{"formula": "Pt5GeSi", "sg": "P4/mmm, #123", "xc": "r2SCAN meta-GGA", "Fermi-level DOS including spin-orbit effects [per eV per atom]": 0.13}
{"formula": "Hf3Co", "sg": "Imm2", "xc": "r2SCAN meta-GGA", "Fermi-level DOS including spin-orbit effects [per eV per atom]": 0.81, "cohesive energy including spin-orbit coupling [eV atom⁻¹]": 5.77}
{"formula": "Cu2TaGe", "sg": "P4/mmm", "xc": "r2SCAN meta-GGA", "Fermi-level DOS including spin-orbit effects [per eV per atom]": 0.33}
{"formula": "Ba3BiZr2O9", "sg": "P-3m1, #164", "xc": "r2SCAN meta-GGA", "Fermi-level DOS including spin-orbit effects [per eV per atom]": 0.03}
{"formula": "ordered Sr0.5Ca0.5MgAu2", "sg": "R-3m, #166", "xc": "r2SCAN meta-GGA", "Fermi-level DOS including spin-orbit effects [per eV per atom]": 0.46}
{"formula": "PdPt14Zn", "sg": "Amm2, #38", "xc": "r2SCAN meta-GGA", "Fermi-level DOS including spin-orbit effects [per eV per atom]": 1.45}
{"formula": "TiV2W2", "sg": "P2_1/m, #11", "xc": "r2SCAN meta-GGA", "Fermi-level DOS including spin-orbit effects [per eV per atom]": 1.05, "cohesive energy including spin-orbit coupling [eV atom⁻¹]": 5.83}
{"formula": "WFeCo2", "sg": "P4/mmm, #123", "xc": "r2SCAN meta-GGA", "Fermi-level DOS including spin-orbit effects [per eV per atom]": 0.33, "cohesive energy including spin-orbit coupling [eV atom⁻¹]": 5.18}
{"formula": "Pt8Zn", "sg": "I4/mmm, #139", "xc": "r2SCAN meta-GGA", "Fermi-level DOS including spin-orbit effects [per eV per atom]": 0.98, "cohesive energy including spin-orbit coupling [eV atom⁻¹]": 4.91}
{"formula": "La3Rh2PtSn3", "sg": "P-62m, #189", "xc": "r2SCAN meta-GGA", "Fermi-level DOS including spin-orbit effects [per eV per atom]": 0.52}
{"formula": "AgAu4ZnAl2", "sg": "R-3m, #166", "xc": "r2SCAN meta-GGA", "Fermi-level DOS including spin-orbit effects [per eV per atom]": 0.23}
{"formula": "Rh2TaIn", "sg": "I4/mmm, #139", "xc": "r2SCAN meta-GGA", "Fermi-level DOS including spin-orbit effects [per eV per atom]": 0.38}
{"formula": "Au9Zn4", "sg": "I4/m, #87", "xc": "r2SCAN meta-GGA", "Fermi-level DOS including spin-orbit effects [per eV per atom]": 0.28}
{"formula": "Co2Pd9Pt", "sg": "P4/mmm", "xc": "r2SCAN meta-GGA", "Fermi-level DOS including spin-orbit effects [per eV per atom]": 1.01}
{"formula": "Sc5Pt6In", "sg": "Immm, #71", "xc": "r2SCAN meta-GGA", "Fermi-level DOS including spin-orbit effects [per eV per atom]": 0.49}
{"formula": "Rh6Ga5Sn", "sg": "Cmmm, #65", "xc": "r2SCAN meta-GGA", "Fermi-level DOS including spin-orbit effects [per eV per atom]": 0.31}